Compound, Space group, System, Theory, Remark, Result
V2O4.625Te0.375, "Pmmn, #59", randomly mixed alloy, r2SCAN+rVV10, "The cell didn't keep the structure that is given, since its atoms moved up to 1.3 Å from their sites, so its values are those of a distorted form", mean V–O bond distance in the given structure 1.84 Å; mean V–Te bond distance in the given structure 2.80 Å
B0.625Ga0.375N, "P6_3/mmc, #194", randomly mixed alloy, r2SCAN+rVV10, "The cell didn't keep the structure that is given, since its atoms moved up to 1.1 Å from their sites, so its values are those of a distorted form", mean B–N bond distance in the given structure 1.48 Å; mean Ga–N bond distance in the given structure 1.85 Å
Hg0.633Pd0.367Se, "F-43m, #216", randomly mixed alloy, r2SCAN+rVV10, "The cell didn't keep the structure that is given, since its atoms moved up to 1.7 Å from their sites and it was strained by 10%, so its values are those of a distorted form", mean Hg–Se bond distance in the given structure 2.74 Å; mean Pd–Se bond distance in the given structure 2.49 Å